compound & method & Sommerfeld coefficient [mJ/(mol K²)] \\
\hline
SnMo6S8 (Chevrel) & experiment & 105 \\
Rb (bcc) & experiment & 2.4 \\
URu2Si2 (normal state, extrapolated to 0 K) & experiment & 180 \\
Ni3P & experiment & 5.76 \\
Th & experiment & 4.32 \\
Np & experiment & 12.4 \\
K0.9Mo6O17 & experiment & 1.599 \\
Ce3PtIn11 (normal state, heavy fermion) & experiment & 1210 \\
HfV2 & experiment & 65.1 \\
Na & experiment & 1.38 \\
Re (hexagonal) & experiment & 2.5 \\
Rb (low-temperature linear term, rough value) & experiment & 2.43 \\
Zn & experiment & 0.643 \\
Mg2Si0.5Sn0.5 (1.9e+20 carriers per cm³, n-type, Sb-doped (y = 0.01)) & experiment & 0.36 \\
Cr & experiment & 1.4 \\
Ga & experiment & 0.628 \\